Computed values

BaO (P6₃mc) by r2SCAN+D3(BJ)-ATM -> cell volume V (Z = 4) 192.8 Å³
TaNb₂WO₈ (Cmm2) by r2SCAN -> cell volume V (24 atoms) 279.2 Å³, volume per atom 11.63 Å³
CsKCu2C4 (P4/mmm) by r2SCAN -> cell volume V 414.1 Å³, number of formula units Z 2, volume per atom 25.88 Å³
Au₂AlGaS₄ (I4̄) by OFR2 -> cell volume V 331.5 Å³, number of formula units Z 2, volume per atom 20.72 Å³
BaMnS₂O₈ (R3̄) by MACE-MPA-0 (machine-learned potential) -> cell volume V (hexagonal axes, 36 atoms) 497.5 Å³
MgIrSb (F4̄3m) by LDA -> cell volume V (Z = 4) 234.6 Å³
Li₂Ba₂PtO₆ (R3̄m) by r2SCAN -> cell volume V (hexagonal axes, Z = 3) 438.6 Å³, volume per atom 13.29 Å³
ScTaO4 (I41md) by LDA -> cell volume V (Z = 4) 275.1 Å³, volume per atom 11.46 Å³
TiAlCo₂ (P4/mmm) by r2SCAN -> cell volume V (Z = 1) 49.12 Å³
TlAgSe (P4/nmm) by LDA -> cell volume V 138.8 Å³, number of formula units Z 2, volume per atom 23.13 Å³
BN (Fm3̄m) by CHGNet 0.3.0 (machine-learned potential) -> cell volume V 44.62 Å³, number of atoms in the cell 8, volume per atom 5.577 Å³
clinopyroxene ZnSiO3 (C2/c) by r2SCAN -> cell volume V 443.6 Å³, number of formula units Z 8
TiZrSSe₃ (Pm) by r2SCAN+D3(BJ) -> cell volume V (6 atoms) 138.3 Å³
BaAu₃Ag₂ (P6/mmm) by vdW-DF2 -> cell volume V 155.0 Å³, number of atoms in the cell 6
Cd₃Zn₂S₃Te₂ (I4̄m2) by Stillinger-Weber (force field) -> cell volume V 522.1 Å³, number of formula units Z 2
orthorhombic LiInSe₂ by PBEsol -> cell volume V (Z = 4) 414.8 Å³